DFT results

Sc3CoGa3 (space group C2/m) / DFT-r2SCAN / energy above hull: 28 meV/atom / cohesive energy: 4.20 eV/atom / states at Fermi level: 0.50 per eV per atom / unenhanced Sommerfeld coefficient: 8.26 mJ/(mol K²) / density: 5.24 g/cm³
Cu9Sn2Y (space group P4/mbm, tetragonal) / DFT-r2SCAN / energy above hull: 19 meV/atom / cohesive energy: 3.96 eV/atom / states at Fermi level: 0.21 per eV per atom / unenhanced Sommerfeld coefficient: 6.0 mJ/(mol K²) / density: 8.59 g/cm³ / formation energy with spin-orbit coupling: -0.153 eV/atom
HfN4NbY2 (space group P2/m, monoclinic) / DFT-r2SCAN / energy above hull: 56 meV/atom / cohesive energy: 6.79 eV/atom / states at Fermi level: 0.32 per eV per atom / unenhanced Sommerfeld coefficient: 6.00 mJ/(mol K²) / density: 8.34 g/cm³ / formation energy with spin-orbit coupling: -1.762 eV/atom
F2NiPt (space group R-3m, rhombohedral) / r2SCAN+U+rVV10 / energy above hull: 539 meV/atom / states at Fermi level: 0.33 per eV per atom / unenhanced Sommerfeld coefficient: 3.16 mJ/(mol K²) / density: 8.47 g/cm³ / formation energy with spin-orbit coupling: -1.187 eV/atom
BaMg2Zn2 (space group C2/m, monoclinic) / DFT-r2SCAN / energy above hull: 31 meV/atom / cohesive energy: 1.82 eV/atom / states at Fermi level: 0.68 per eV per atom / unenhanced Sommerfeld coefficient: 8.05 mJ/(mol K²) / density: 3.85 g/cm³
Ca2GaGe3Pt2 (space group Cm, monoclinic) / DFT-r2SCAN / energy above hull: 54 meV/atom / cohesive energy: 4.51 eV/atom / states at Fermi level: 0.34 per eV per atom / unenhanced Sommerfeld coefficient: 6.48 mJ/(mol K²) / density: 8.28 g/cm³ / formation energy with spin-orbit coupling: -0.750 eV/atom
Ag5Au4Mg (space group P-1, triclinic) / DFT-r2SCAN / energy above hull: 25 meV/atom / cohesive energy: 3.14 eV/atom / states at Fermi level: 0.26 per eV per atom / unenhanced Sommerfeld coefficient: 6.2 mJ/(mol K²) / density: 12.93 g/cm³ / formation energy with spin-orbit coupling: -0.165 eV/atom
IrNbTa2 (space group Ama2, orthorhombic) / DFT-r2SCAN / energy above hull: 0.0 meV/atom / cohesive energy: 7.89 eV/atom / states at Fermi level: 0.37 per eV per atom / unenhanced Sommerfeld coefficient: 3.44 mJ/(mol K²) / density: 15.79 g/cm³ / formation energy with spin-orbit coupling: -0.547 eV/atom
PdGeAs4 (space group P21/c) / DFT-r2SCAN / energy above hull: 81 meV/atom / cohesive energy: 3.37 eV/atom / states at Fermi level: 0.19 per eV per atom / unenhanced Sommerfeld coefficient: 2.70 mJ/(mol K²) / density: 6.84 g/cm³
LaNi2Si (space group R-3m, rhombohedral) / DFT-r2SCAN / energy above hull: 0.0 meV/atom / cohesive energy: 5.14 eV/atom / states at Fermi level: 0.57 per eV per atom / unenhanced Sommerfeld coefficient: 5.32 mJ/(mol K²) / density: 6.80 g/cm³
Bi2PTi6 (space group P-62m, hexagonal) / DFT-r2SCAN / energy above hull: 0.0 meV/atom / cohesive energy: 4.56 eV/atom / states at Fermi level: 0.91 per eV per atom / unenhanced Sommerfeld coefficient: 19.35 mJ/(mol K²) / density: 7.46 g/cm³ / formation energy with spin-orbit coupling: -0.534 eV/atom
La2Pt6Zn (space group P-3m1, trigonal) / DFT-r2SCAN / energy above hull: 39 meV/atom / cohesive energy: 5.79 eV/atom / states at Fermi level: 0.31 per eV per atom / unenhanced Sommerfeld coefficient: 6.57 mJ/(mol K²) / density: 14.7 g/cm³ / formation energy with spin-orbit coupling: -0.923 eV/atom